Simulation summary

HSE06 + SOC run on niobium monoarsenide (I4_1md, tetragonal), p-type carriers finished: maximum PF/τ at 300 K = 15 ×10¹⁰ W/(m K² s), maximum PF/τ at 600 K = 31 ×10¹⁰ W/(m K² s), maximum PF/τ at 900 K = 43 ×10¹⁰ W/(m K² s)
r2SCAN + SOC run on LuBiO4 (P2/c), electrons (remark: The undoped crystal's own electrons and holes change the coefficient by 10 μV/K or more up to 10¹⁸ per cm³ at 900 K, and the second set's often at heavier doping and lower temperature too. Those values hang on the gap, and on giving electrons and holes the same relaxation time. r2SCAN usually makes a gap too narrow. HSE06 gives these bands a gap of 2.06 eV) finished: maximum PF/τ at 300 K = 2.3 ×10¹⁰ W/(m K² s), maximum PF/τ at 600 K = 6.3 ×10¹⁰ W/(m K² s), maximum PF/τ at 900 K = 11 ×10¹⁰ W/(m K² s)